DFT results

At the HSEsol level, PdGa (P213) shows a volume of the conventional unit cell (8 atoms) of 114.9 Å³.

According to HSE06, CV<sub>2</sub> (P-3m1, no. 164) has a volume of the conventional unit cell (3 atoms) of 31.44 Å³.

According to MACE-MPA-0 (machine-learned potential), ordered PbSe<sub>0.75</sub>Te<sub>0.25</sub> (Imm2, no. 44) (remark: doubtful: it relaxed to a cell whose proportions differ from the given one's by over 8%) has a volume of the conventional unit cell (16 atoms) of 612.4 Å³.

According to r²SCAN, ordered W<sub>0.875</sub>Mo<sub>0.125</sub> (Pm-3, no. 200) has a volume of the conventional unit cell (8 atoms) of 128.8 Å³.

According to HSE06, calcium lanthanum manganese arsenide (CaLaMn<sub>4</sub>As<sub>4</sub>) (P4/mmm, no. 123) has a volume of the conventional unit cell of 215.8 Å³, a number of atoms in the cell of 10 and a volume per atom of 21.57 Å³.

At the MACE-MPA-0 (machine-learned potential) level, tantalum chromium tungsten nitride (Ta<sub>2</sub>CrWN<sub>2</sub>) (P4mm, no. 99) shows a volume of the conventional unit cell (Z = 1) of 70.41 Å³.

At the PBE level, the Hf-Pt-Sn compound HfPt<sub>6</sub>Sn (Fm-3m, no. 225) shows a volume of the conventional unit cell of 530.9 Å³, a number of atoms in the cell of 32 and a volume per atom of 16.59 Å³.

According to SevenNet-0 (machine-learned potential), MgHgSi<sub>2</sub>As<sub>4</sub> (Ama2, no. 40) has a volume of the conventional unit cell of 805.6 Å³ and a number of atoms in the cell of 32.